r2SCAN gives YAlGeO₅ (Pbam) a vibrational entropy at 50 K of 3.2 J/(mol K), a vibrational entropy at 100 K of 20.0 J/(mol K), a vibrational entropy at 200 K of 68.8 J/(mol K), a vibrational entropy at 298 K of 117.6 J/(mol K), a vibrational entropy at 600 K of 232.0 J/(mol K) and a vibrational entropy at 1000 K of 327.2 J/(mol K).
PET-MAD, harmonic, at constant volume, on a structure that the potential relaxed and DFT didn't predicts that TaNbSi₂N₆ (C2/c) has a constant-volume heat capacity CV at 298 K (MLIP, harmonic approximation) of 159 J/(mol K).
r2SCAN+rVV10 gives CuAuTe₄ (P2/c) an energy above the convex hull of 0.0 meV/atom, an atomization energy per atom of 3.06 eV/atom, a N(EF) of 0.07 per eV per atom, a bare electronic specific heat coefficient γ of 1.02 mJ/(mol K²), a density of 7.99 g/cm3 and an E_form (SOC) of -0.068 eV/atom. Measurements on CuAuTe4 (kostovite, Pma2) find a density of 7.94 g/cm³ (calculated from cell).
PBEsol gives Pb₂SeTe (R3̄m) a lowest Γ-point phonon frequency excluding acoustic modes (imaginary reported as negative) of 47.82 cm⁻¹, a coefficient of linear expansion at room temperature averaged over the three principal axes of 18.02 10⁻⁶/K, a Grüneisen coefficient at a temperature of 300 K of 2.000, a molar heat capacity at constant pressure and 300 K of 101.72 J/(mol K) and a standard entropy at 298.15 K of 208.92 J/(mol K).
r2SCAN predicts that a-Mo–Si (50 at.% Mo and 50 at.% Si) (remark: a learned potential made the glass) has a S_vib at room temperature of 3.10 k_B per atom and a vibrational zero-point energy of 45.5 meV/atom.
r2SCAN gives Y₇AlS₅ (Cmcm) an energy above the convex hull of 1 meV/atom, an atomization energy per atom of 5.47 eV/atom, a N(EF) of 0.54 per eV per atom, a bare electronic specific heat coefficient γ of 16.6 mJ/(mol K²) and a density of 4.52 g/cm3.
r2SCAN+rVV10 predicts that V3Se4S2 (P-6m2) has an energy above the convex hull of 47 meV/atom, an atomization energy per atom of 4.43 eV/atom, a N(EF) of 0.07 per eV per atom, a bare electronic specific heat coefficient γ of 1.53 mJ/(mol K²) and a density of 4.89 g/cm3.
PBEsol+DMFT predicts that a (001)-oriented slab of HfCrP (approximately 8 Å thick, with Nb on the outermost Hf sites) has an electronic specific heat coefficient Cel/T of 10.884 mJ/(mol K²).